Computed values

Within PET-OMAD, harmonic (on a structure that the potential relaxed and DFT didn't), Ba2AuAs [Fm-3m] (element: Ba) is found to have a first phononic band gap edge ratio from a machine-learned interatomic potential (upper/lower, 1 when there is no gap) of 1, a zero-point vibrational energy (ZPVE) from a machine-learning interatomic potential of 13.5 meV per atom, a vibrational entropy at 298 K from a machine-learning potential of 214.8 J/(mol K), a harmonic phonon heat capacity at 298 K calculated with a machine-learned potential of 98.4 J/(mol K), a Ba phonon band center (MLIP) of 73 1/cm and a MLIP-predicted per-axis RMS thermal displacement of Ba atoms at 298 K of 0.124 Å.
Within PET-MAD, harmonic (on a structure that the potential relaxed and DFT didn't), caesium tetrachloromercurate (Cs2HgCl4) [Ama2] is found to have a first phononic band gap edge ratio from a machine-learned interatomic potential (upper/lower, 1 when there is no gap) of 1.16, a zero-point vibrational energy (ZPVE) from a machine-learning interatomic potential of 17.9 meV per atom, a vibrational entropy at 298 K from a machine-learning potential of 361.9 J/(mol K) and a harmonic phonon heat capacity at 298 K calculated with a machine-learned potential of 170.1 J/(mol K).
thallium indium sulfide (TlInS2) [I4̄m2] was studied in a learned potential, harmonic, on a structure that the potential relaxed and DFT didn't, where its first phononic band gap edge ratio from a machine-learned interatomic potential (upper/lower, 1 when there is no gap) equals 1.53, its zero-point vibrational energy (ZPVE) from a machine-learning interatomic potential equals 28.4 meV per atom and its vibrational entropy at 298 K from a machine-learning potential equals 165.2 J/(mol K).
CN₂Ni₂O [P6̄m2] was studied in PET-OMat, harmonic (on a structure that the potential relaxed and DFT didn't), where its first phononic band gap edge ratio from a machine-learned interatomic potential (upper/lower, 1 when there is no gap) equals 1.39, its zero-point vibrational energy (ZPVE) from a machine-learning interatomic potential equals 87.6 meV per atom, its vibrational entropy at 298 K from a machine-learning potential equals 106.2 J/(mol K) and its harmonic phonon heat capacity at 298 K calculated with a machine-learned potential equals 108.0 J/(mol K).
BrNbSe [R3m] was studied in a learned potential, harmonic, on a structure that the potential relaxed and DFT didn't, where its first phononic band gap edge ratio from a machine-learned interatomic potential (upper/lower, 1 when there is no gap) equals 1.22, its zero-point vibrational energy (ZPVE) from a machine-learning interatomic potential equals 35.2 meV per atom and its vibrational entropy at 298 K from a machine-learning potential equals 91.2 J/(mol K).
HgSr₂ [P4/mmm] was studied in PET-MAD, harmonic, on a structure that the potential relaxed and DFT didn't, where its first phononic band gap edge ratio from a machine-learned interatomic potential (upper/lower, 1 when there is no gap) equals 1, its zero-point vibrational energy (ZPVE) from a machine-learning interatomic potential equals 13.4 meV per atom and its vibrational entropy at 298 K from a machine-learning potential equals 161.4 J/(mol K).
Within a learned potential, harmonic, on a structure that the potential relaxed and DFT didn't, Ca₃Ge₃MgO₁₄Si₂ [P321] is found to have a first phononic band gap edge ratio from a machine-learned interatomic potential (upper/lower, 1 when there is no gap) of 1.09, a zero-point vibrational energy (ZPVE) from a machine-learning interatomic potential of 81.0 meV per atom and a vibrational entropy at 298 K from a machine-learning potential of 391 J/(mol K).
Within PET-MAD, harmonic (on a structure that the potential relaxed and DFT didn't), OPtRb₂ [P4/mbm] is found to have a first phononic band gap edge ratio from a machine-learned interatomic potential (upper/lower, 1 when there is no gap) of 2.51, a zero-point vibrational energy (ZPVE) from a machine-learning interatomic potential of 26.6 meV per atom, a vibrational entropy at 298 K from a machine-learning potential of 179.6 J/(mol K) and a harmonic phonon heat capacity at 298 K calculated with a machine-learned potential of 93.2 J/(mol K).
SnTa₂ [Pnma] (element: Sn) was studied in a learned potential, harmonic, on a structure that the potential relaxed and DFT didn't, where its first phononic band gap edge ratio from a machine-learned interatomic potential (upper/lower, 1 when there is no gap) equals 1, its zero-point vibrational energy (ZPVE) from a machine-learning interatomic potential equals 26.0 meV per atom, its vibrational entropy at 298 K from a machine-learning potential equals 109.8 J/(mol K), its Sn phonon band center (MLIP) equals 158 1/cm and its MLIP-predicted per-axis RMS thermal displacement of Sn atoms at 298 K equals 0.062 Å.
BiPt₂Sb [P6̄m2] was studied in a learned potential, harmonic, on a structure that the potential relaxed and DFT didn't, where its first phononic band gap edge ratio from a machine-learned interatomic potential (upper/lower, 1 when there is no gap) equals 1, its zero-point vibrational energy (ZPVE) from a machine-learning interatomic potential equals 18.4 meV per atom and its vibrational entropy at 298 K from a machine-learning potential equals 185.2 J/(mol K).
K₄Pt₃Sb₂ [P3̄m1] was studied in PET-MAD, harmonic (on a structure that the potential relaxed and DFT didn't), where its first phononic band gap edge ratio from a machine-learned interatomic potential (upper/lower, 1 when there is no gap) equals 1, its zero-point vibrational energy (ZPVE) from a machine-learning interatomic potential equals 20.0 meV per atom, its vibrational entropy at 298 K from a machine-learning potential equals 398.7 J/(mol K) and its harmonic phonon heat capacity at 298 K calculated with a machine-learned potential equals 218.7 J/(mol K).
Within a learned potential, harmonic, on a structure that the potential relaxed and DFT didn't, NiGaSi [F-43m] is found to have a first phononic band gap edge ratio from a machine-learned interatomic potential (upper/lower, 1 when there is no gap) of 1.12, a zero-point vibrational energy (ZPVE) from a machine-learning interatomic potential of 40.2 meV per atom and a vibrational entropy at 298 K from a machine-learning potential of 81.6 J/(mol K).
Within a learned potential, harmonic, on a structure that the potential relaxed and DFT didn't, Rb₂Te₉ [C2] is found to have a first phononic band gap edge ratio from a machine-learned interatomic potential (upper/lower, 1 when there is no gap) of 1.06, a zero-point vibrational energy (ZPVE) from a machine-learning interatomic potential of 15.3 meV per atom and a vibrational entropy at 298 K from a machine-learning potential of 565 J/(mol K).
Within a learned potential, harmonic, on a structure that the potential relaxed and DFT didn't, ClCsF [I4/mmm] is found to have a first phononic band gap edge ratio from a machine-learned interatomic potential (upper/lower, 1 when there is no gap) of 1.31, a zero-point vibrational energy (ZPVE) from a machine-learning interatomic potential of 25.4 meV per atom and a vibrational entropy at 298 K from a machine-learning potential of 126.0 J/(mol K).
Within a learned potential, harmonic, on a structure that the potential relaxed and DFT didn't, BBeCo [Fdd2] is found to have a first phononic band gap edge ratio from a machine-learned interatomic potential (upper/lower, 1 when there is no gap) of 1.05, a zero-point vibrational energy (ZPVE) from a machine-learning interatomic potential of 77.7 meV per atom and a vibrational entropy at 298 K from a machine-learning potential of 40.8 J/(mol K).
Ga₂MoTiZr₂ [Immm] was studied in a learned potential, harmonic, on a structure that the potential relaxed and DFT didn't, where its first phononic band gap edge ratio from a machine-learned interatomic potential (upper/lower, 1 when there is no gap) equals 1, its zero-point vibrational energy (ZPVE) from a machine-learning interatomic potential equals 33.4 meV per atom and its vibrational entropy at 298 K from a machine-learning potential equals 186.0 J/(mol K).